First-principles data

Calculations on C4 Eu1 Pd4 (space group P42/nmc, #137) with PBE+U (remark: another spin order may be lower) yield a magnetic moment of 6.31 μB/formula unit.